* Ge2SiO6 in Pbcn: HSE06 elastic modulus E at the HSE06 level 434 GPa, G-modulus 173.7 GPa, bulk modulus K at the HSE06 level 289 GPa
* Ruddlesden-Popper Ca3Ti2O7: HSE06 elastic modulus E at the HSE06 level 203 GPa, G-modulus 79.5 GPa, bulk modulus K at the HSE06 level 153 GPa, Poisson ratio ν of the polycrystalline aggregate 0.279